Computed values

## lead aluminum zirconium oxide PbAl₂ZrO₆ in R32
DFT-PBEsol results
unit cell volume (hexagonal axes): 313.0 Å³
number of atoms in the cell: 30

## SnCoVO4 in Imma
PBE+U results
unit cell volume (28 atoms): 350.3 Å³

## intermetallic KNaGa₃ in I4/mmm
vdW-DF-cx results
unit cell volume (20 atoms): 520.5 Å³
volume per atom: 26.03 Å³

## zirconium telluride ZrTe₃ in P2₁/m
DFT (LDA) results
unit cell volume (8 atoms): 219.0 Å³
volume per atom: 27.38 Å³

## intermetallic Ru₅Pt₃Al₈ in Pm3̄m
DFT-r2SCAN results
unit cell volume: 215.2 Å³
number of atoms in the cell: 16

## ScSb₃Se₃Te₃ in R3m
PBE+D3(BJ) results
volume of the unit cell (hexagonal axes, 30 atoms): 841.3 Å³

## indium aluminum arsenide In₂AlAs₃ in P6₃mc
DFT-PBEsol results
cell volume (12 atoms): 315.5 Å³

## tantalum niobium selenide TaNb₃Se₈ in P3̄m1
r²SCAN+D3(BJ) results
volume of the conventional unit cell: 263.4 Å³
number of formula units Z: 1

## CV₂ in P3̄m1
DFT (LDA) results
unit-cell volume (3 atoms): 31.04 Å³

## tantalum chromium germanide TaCr₆Ge₆ in P6/mmm
PET-OMat-S (machine-learned potential) results
volume of the conventional unit cell: 179.2 Å³
number of formula units Z: 1

## intermetallic CrRh₅ in P6̄2m
DFT-PBEsol results
unit-cell volume (6 atoms): 78.80 Å³

## gallium aluminum phosphide GaAl₂P₃ in I4̄m2
DFT (LDA) results
unit cell volume: 241.1 Å³
number of formula units Z: 2

## barium nitride Ba₂N in P4/nmm
DFT-r2SCAN results
cell volume V: 271.9 Å³
number of atoms in the cell: 6
volume per atom: 45.31 Å³

## chalcopyrite CuAlS₂ in I4̄2d
PET-OMAD-S (machine-learned potential) results
unit cell volume (16 atoms): 288.8 Å³

## ScSbSe₃ in P2₁/m
r²SCAN+rVV10 results
volume of the conventional unit cell: 268.6 Å³
number of formula units Z: 2
volume per atom: 26.86 Å³

## C15 GdPt₂
AM05 results
volume of the unit cell: 440.2 Å³
number of formula units Z: 8
volume per atom: 18.34 Å³

## lead strontium tin selenide PbSrSn₂Se₆ in Imm2
DFT-r2SCAN results
unit cell volume: 568.1 Å³
number of formula units Z: 2

## Hf₂TiSiO₈ in I4̄m2
DFT-PBE results
unit-cell volume: 279.9 Å³
number of atoms in the cell: 24
volume per atom: 11.66 Å³

## intermetallic MgScPt₂Ga₂ in P3̄m1
SCAN+rVV10 results
volume of the unit cell: 97.33 Å³
number of formula units Z: 1

## lanthanum iron indium oxide La₂FeInO₆ in C2/m
r²SCAN+U results
unit cell volume (20 atoms): 263.2 Å³
volume per atom: 13.16 Å³

## Y5Pb3 in P63/mcm
r²SCAN+rVV10 results
cell volume V: 464.5 Å³
number of atoms in the cell: 16
volume per atom: 29.03 Å³

## Ga₄Te₂SeS in P3m1
PBE+D3(BJ) results
cell volume V (8 atoms): 211.8 Å³

## Cu₂GeTe₂Se in Imm2
r²SCAN+rVV10 results
volume of the unit cell (Z = 2): 295.6 Å³

## lithium palladium plutonium oxide Li₄PdPuO₆ in C2
r²SCAN+U results
unit cell volume: 245.3 Å³
number of formula units Z: 2
volume per atom: 10.22 Å³

## barium zirconium tin oxide Ba₂ZrSnO₆ in P4/mmm
DFT-PBEsol results
volume of the unit cell: 144.1 Å³
number of formula units Z: 1
volume per atom: 14.41 Å³

## CoCl₂·2H₂O in Immm
DFT-PBE results
unit-cell volume: 242.8 Å³
number of atoms in the cell: 18

## cobalt gallium fluoride Co₂GaF₇ in C2/c
r²SCAN+U results
unit cell volume (Z = 4): 460.4 Å³

## titanium niobium nickel silicide TiNbNiSi₃ in Amm2
DFT-r2SCAN results
volume of the conventional unit cell (12 atoms): 168.1 Å³

## Co2Pt3Cu in P4/mmm
EAM (force field) results
unit cell volume (6 atoms): 77.17 Å³

## Cs₂SCl₄IBr in I4mm
MACE-MPA-0 (machine-learned potential) results
unit-cell volume: 670.4 Å³
number of formula units Z: 2

## bismuth aluminum oxide BiAlO₃ in Pmm2
DFT-PBE results
cell volume V: 64.53 Å³
number of atoms in the cell: 5

## Nb₄VCrC₂N₄ in Cm
DFT-r2SCAN results
unit cell volume: 245.7 Å³
number of atoms in the cell: 24